At the MACE-MPA-0 (machine-learned potential) level, Bi3AlO6 (space group #146) shows a volume of the unit cell (hexagonal axes) of 441.3 Å³ and a number of formula units Z of 3.
At the r²SCAN level, ScTiSnN (space group P63mc) shows a volume of the unit cell of 124.3 Å³ and a number of formula units Z of 2.
At the r²SCAN+rVV10 level, OsTeS (space group P213) shows a volume of the unit cell of 220.2 Å³ and a number of formula units Z of 4.
At the vdW-DF3-opt1 level, bismuth diselenide (space group #72) shows a volume of the unit cell of 667.5 Å³ and a number of formula units Z of 8.
At the rev-vdW-DF2 level, molybdic anhydride (space group #2) shows a volume of the unit cell (56 atoms) of 776.2 Å³.
At the r²SCAN level, CaPt2ZnSi (space group #129) shows a volume of the unit cell of 178.2 Å³ and a number of atoms in the cell of 10.
At the r²SCAN level, TaGaAs (space group #139) shows a volume of the unit cell of 201.7 Å³ and a number of formula units Z of 4.
At the r²SCAN level, Ru3NiGeSi3 (space group #6) shows a volume of the unit cell (Z = 1) of 107.4 Å³.